Computed values

| Crystal | Symmetry | System | Theory | Solution energy of Sc relative to its pure element [eV] | Sc solution enthalpy at saturation [eV] | ΔV_rel(Sc) [Å^3] |
|---|---|---|---|---|---|---|
| tetragonal CoIr₃ | No. 139 | dilute limit of Sc doping | DFT (r2SCAN) | -2.02 | 1.10 | 6.3 |